Simulation summary

When CuGeSi$_{2}$Sr$_{2}$ (space group Fmmm) is calculated with DFT (r2SCAN), the quadrupole coupling size (Ge) is 29.0 MHz, the highest NQR line (Ge) is 4.82 MHz, the field gradient Vzz (Si) is 2.23 ×10²¹ V/m² and the field gradient's asymmetry (Si) is 0.79.
When IrLi$_{2}$O$_{6}$Sc (space group P2$_{1}$/c) is calculated with DFT (r2SCAN), the quadrupole coupling size (Sc) is 9.66 MHz and the highest NQR line (Sc) is 2.00 MHz.
When CsKSn2Bi2 (space group P3m1) is calculated with r²SCAN+rVV10, the quadrupole coupling size (K) is 0.725 MHz and the highest NQR line (K) is 0.362 MHz.
We ran r²SCAN+rVV10 on Br$_{8}$Ga$_{2}$KNa (space group R-3) and found that its quadrupole coupling size (Na) is 0.216 MHz, its highest NQR line (Na) is 0.108 MHz, its field gradient Vzz (Ga) is -0.65 ×10²¹ V/m², its field gradient's asymmetry (Ga) is 0.00, its quadrupole coupling size (Ga) is 2.68 MHz and its highest NQR line (Ga) is 1.34 MHz.
We ran r²SCAN+rVV10 on Ba$_{2}$Sb$_{3}$Sr$_{3}$ (space group P6$_{3}$/mcm) and found that its quadrupole coupling size (Sr) is 45.6 MHz, its highest NQR line (Sr) is 7.45 MHz, its field gradient Vzz (Sb) is -6.07 ×10²¹ V/m², its field gradient's asymmetry (Sb) is 0.99, its quadrupole coupling size (Sb) is 79.7 MHz and its highest NQR line (Sb) is 21.1 MHz.
When SrLa6OsI12 (space group R-3) is calculated with r²SCAN+rVV10, the quadrupole coupling size (La) is 19.9 MHz and the highest NQR line (La) is 4.12 MHz.
We ran DFT (r2SCAN) on F$_{3}$InK (space group C2/m) and found that its quadrupole coupling size (In) is 355 MHz and its highest NQR line (In) is 59.1 MHz.
When MgSrZn$_{11}$ (space group C2/m) is calculated with DFT (r2SCAN), the quadrupole coupling size (Mg) is 2.58 MHz and the highest NQR line (Mg) is 0.774 MHz.
When Sr2BiSbO6 (space group P21/c) is calculated with DFT (r2SCAN), the quadrupole coupling size (Bi) is 40.6 MHz, the highest NQR line (Bi) is 6.56 MHz, the field gradient Vzz (Sb) is 1.16 ×10²¹ V/m², the field gradient's asymmetry (Sb) is 0.98, the quadrupole coupling size (Sb) is 15.2 MHz and the highest NQR line (Sb) is 4.04 MHz.
We ran DFT (r2SCAN) on O$_{6}$RbTaTe (space group P-31c) and found that its quadrupole coupling size (O) is 5.78 MHz and its highest NQR line (O) is 1.73 MHz.
When AlInS$_{3}$ (space group P6$_{1}$) is calculated with DFT (r2SCAN), the quadrupole coupling size (Al) is 3.74 MHz and the highest NQR line (Al) is 1.04 MHz.
We ran r²SCAN+U on BaNiPuO6 (space group C2/c) and found that its quadrupole coupling size (Ni) is 11.9 MHz and its highest NQR line (Ni) is 5.97 MHz.
We ran DFT (r2SCAN) on MgMn$_{4}$Zr (space group F-43m) and found that its quadrupole coupling size (Zr) is 11.7 MHz, its highest NQR line (Zr) is 3.50 MHz, its field gradient Vzz (Mn) is -3.11 ×10²¹ V/m², its field gradient's asymmetry (Mn) is 0.72, its quadrupole coupling size (Mn) is 24.8 MHz and its highest NQR line (Mn) is 6.89 MHz.
When Ni5GaAs2 (space group Immm) is calculated with DFT (r2SCAN), the quadrupole coupling size (As) is 92.1 MHz and the highest NQR line (As) is 46.4 MHz.
When Sr2MgZn2 (space group C2/c) is calculated with DFT (r2SCAN), the quadrupole coupling size (Mg) is 2.28 MHz, the highest NQR line (Mg) is 0.604 MHz, the field gradient Vzz (Zn) is 2.07 ×10²¹ V/m², the field gradient's asymmetry (Zn) is 0.56, the quadrupole coupling size (Zn) is 6.11 MHz and the highest NQR line (Zn) is 1.74 MHz.
We ran DFT (r2SCAN) on Co4GaGe3 (space group R3) and found that its quadrupole coupling size (Ge) is 36.3 MHz and its highest NQR line (Ge) is 6.04 MHz.
We ran DFT (r2SCAN) on CaCu$_{2}$Ge$_{2}$ (space group I4/mmm) and found that its quadrupole coupling size (Cu) is 0.496 MHz, its highest NQR line (Cu) is 0.248 MHz, its field gradient Vzz (Ge) is 5.29 ×10²¹ V/m², its field gradient's asymmetry (Ge) is 0.00, its quadrupole coupling size (Ge) is 25.0 MHz and its highest NQR line (Ge) is 4.17 MHz.
When Cu$_{2}$Ga$_{2}$Ni$_{3}$ (space group C2/m) is calculated with DFT (r2SCAN), the quadrupole coupling size (Ga) is 17.4 MHz and the highest NQR line (Ga) is 8.73 MHz.
We ran DFT (r2SCAN) on Ag$_{2}$Mg$_{2}$Sr (space group I4/mmm) and found that its quadrupole coupling size (Mg) is 0.347 MHz, its highest NQR line (Mg) is 0.104 MHz, its field gradient Vzz (Ag) is -5.61 ×10²¹ V/m² and its field gradient's asymmetry (Ag) is 0.00.
When CaGa$_{4}$NiRh$_{2}$ (space group R-3m) is calculated with DFT (r2SCAN), the quadrupole coupling size (Ni) is 2.46 MHz, the highest NQR line (Ni) is 1.23 MHz, the field gradient Vzz (Rh) is -0.82 ×10²¹ V/m² and the field gradient's asymmetry (Rh) is 0.00.
We ran DFT (r2SCAN) on TmNiGa (space group Pnma) and found that its quadrupole coupling size (Ga) is 25.4 MHz and its highest NQR line (Ga) is 12.7 MHz.
When La2CoGa (space group Cmcm) is calculated with DFT (r2SCAN), the quadrupole coupling size (Ga) is 24.8 MHz and the highest NQR line (Ga) is 13.7 MHz.
We ran r²SCAN+rVV10 on AsBrHg (space group P2$_{1}$/m) and found that its quadrupole coupling size (Br) is 84.4 MHz and its highest NQR line (Br) is 47.8 MHz.
We ran r²SCAN+rVV10 on wurtzite aluminium antimonide and found that its quadrupole coupling size (Sb) is 19.3 MHz and its highest NQR line (Sb) is 5.78 MHz.
When CsReO2F4 (space group P-421m) is calculated with r²SCAN+rVV10, the quadrupole coupling size (Re) is 1349 MHz, the highest NQR line (Re) is 380 MHz, the field gradient Vzz (O) is 7.57 ×10²¹ V/m², the field gradient's asymmetry (O) is 0.30, the quadrupole coupling size (O) is 4.69 MHz and the highest NQR line (O) is 1.38 MHz.
We ran r²SCAN+rVV10 on Tl3Re2OBr10 (space group I4/mmm) and found that its quadrupole coupling size (O) is 2.26 MHz and its highest NQR line (O) is 0.677 MHz.
When AuNbV (space group Fmm2) is calculated with DFT (r2SCAN), the quadrupole coupling size (V) is 2.03 MHz and the highest NQR line (V) is 0.422 MHz.
We ran r²SCAN+rVV10 on Ga$_{2}$I$_{8}$PaSr (space group P2/m) and found that its quadrupole coupling size (Ga) is 13.2 MHz and its highest NQR line (Ga) is 6.68 MHz.
When HKS$_{4}$ (space group P-1) is calculated with r²SCAN+rVV10, the quadrupole coupling size (H) is 0.111 MHz and the highest NQR line (H) is 0.090 MHz.
We ran r²SCAN+rVV10 on Bi$_{2}$CaCu$_{2}$O$_{4}$Se$_{2}$ (space group I4/mmm) and found that its quadrupole coupling size (Bi) is 259 MHz, its highest NQR line (Bi) is 43.2 MHz, its field gradient Vzz (Cu) is 3.17 ×10²¹ V/m², its field gradient's asymmetry (Cu) is 0.00, its quadrupole coupling size (Cu) is 16.9 MHz and its highest NQR line (Cu) is 8.43 MHz.
We ran r²SCAN+U on CoPtNpO6 (space group P-31c) and found that its quadrupole coupling size (O) is 6.85 MHz and its highest NQR line (O) is 1.88 MHz.
When La2CuZn4Al3 (space group P-4m2) is calculated with DFT (r2SCAN), the quadrupole coupling size (Cu) is 1.94 MHz and the highest NQR line (Cu) is 0.969 MHz.